Simulation summary

MACE-MPA-0 (machine-learned potential) gives TiZr5O6 (P-6) a ΔHf of -2.48 eV atom⁻¹.
DFT-PBEsol predicts that Bi2SrTe4 (R-3m) has a G of 20 GPa and an elastic modulus of 49 GPa.